Calculated properties

Q: What does DFT (r2SCAN) give for intermetallic HfZr3Zn8 (P3m1)?
A: The magnetisation is 0.26 T and the spin polarisation at Fermi level is -30 %.